We ran r2SCAN+rVV10 on the P6_3/mmc Zr2InN(0001)/P3_121 tellurium(10-10) interface (remark: this method failed a lab check: work of separation) and found that its work of interfacial separation is 3.44 J/m2.

In experiments on AlPO4 (α-quartz type, P3121), the longitudinal speed of sound is 5.29 km/s (298 K, Hill average from single-crystal constants, ultrasonic pulse), the transverse speed of sound is 3.55 km/s (298 K, Hill average from single-crystal constants, ultrasonic pulse) and the Debye temperature is 492.5 K (298 K, from elastic constants, ultrasonic pulse). We ran r2SCAN meta-GGA on AlPO4 (aluminum phosphate) (space group P2_1, monoclinic) and found that its ratio of bulk to shear moduli (K/G) is 0.85, its longitudinal speed of sound is 4.45 km/s, its shear sound velocity is 3.01 km/s, its average acoustic velocity is 3.29 km/s, its ΘD is 394 K and its minimum lattice thermal conductivity is 0.94 W/m-K.

When a free-standing 2D crystal of SbP (antimony phosphide) (space group R3m, rhombohedral) (2-layer slab) is calculated with PET-OMat-S+D3(BJ) (machine-learned potential), the cleavage energy Ecl is 0.92 J/m2.

When N on S's site in CuSCN (space group P63mc) is calculated with HSE06 hybrid DFT, the (0/1-) charge transition level above the VBM is 0.80 eV and the (0/1-) charge transition level below the CBM is 2.40 eV.

We ran r2SCAN meta-GGA on Hf2ZnNaF11 (space group C2/m, monoclinic) and found that its average electron effective mass is 1.60 m_0.

We ran DFT (PBEsol) on a Ru_Ga center in Al2GaInP4 (space group Pmm2, orthorhombic) (substitution level 1/4) and found that its substitution energy is 2.08 eV.

We ran r2SCAN meta-GGA on RhPdTe3 (space group Cmc2_1, orthorhombic) and found that its Vzz at the Pd nucleus is -4.21 ×10²¹ V/m², its EFG asymmetry parameter η at the Pd site is 0.79, its magnitude of the Pd quadrupole coupling constant is 67.2 MHz, its highest zero-field quadrupole resonance frequency of the Pd nuclei is 18.4 MHz, its Vzz at the Rh nucleus is -1.96 ×10²¹ V/m² and its EFG asymmetry parameter η at the Rh site is 0.80.

When SnBa2Te3 (space group C2/c, monoclinic) (under biaxial strain of -1.5% in the (001) plane) is calculated with r2SCAN-L, the calculated min. direct gap is 1.977 eV.

When RuFeSrGe2 (space group I-4m2, tetragonal) is calculated with r2SCAN meta-GGA, the number of 3d electrons per iron atom in filled states is 6.7, the barycentre of the filled part of the Fe 3d band referenced to the Fermi energy is -2.95 eV, the number of 4d electrons per ruthenium atom in filled states is 7.5, the barycentre of the filled part of the Ru 4d band referenced to the Fermi energy is -2.51 eV, the number of 4s electrons per germanium atom in filled states is 1.5 and the barycentre of the filled part of the Ge 4s band referenced to the Fermi energy is -9.06 eV.

We ran r2SCAN meta-GGA on α-W2La2O9 and found that its 24 component of the elastic stiffness tensor in Voigt notation is 15.3 GPa, its 25 component of the elastic stiffness tensor in Voigt notation is -2.6 GPa, its 26 component of the elastic stiffness tensor in Voigt notation is -26.8 GPa, its 34 component of the elastic stiffness tensor in Voigt notation is 9.3 GPa, its 35 component of the elastic stiffness tensor in Voigt notation is 2.5 GPa and its 36 component of the elastic stiffness tensor in Voigt notation is -7.9 GPa.

We ran r2SCAN+U on WGa2MnO8 (space group Cmmm, orthorhombic) and found that its 11 component of the elastic stiffness tensor in Voigt notation is 593 GPa, its 12 component of the elastic stiffness tensor in Voigt notation is 33.0 GPa, its 13 component of the elastic stiffness tensor in Voigt notation is 131 GPa, its 22 component of the elastic stiffness tensor in Voigt notation is 280 GPa, its 23 component of the elastic stiffness tensor in Voigt notation is 142 GPa and its 33 component of the elastic stiffness tensor in Voigt notation is 496 GPa.

When CaMn4Al8 (space group I4/mmm) is calculated with r2SCAN meta-GGA, the Ca 3d projected DOS at the Fermi level (states/eV per Ca atom) is 0.29, the Mn 3d projected DOS at the Fermi level (states/eV per Mn atom) is 0.75 and the Al 3p projected DOS at the Fermi level (states/eV per Al atom) is 0.21.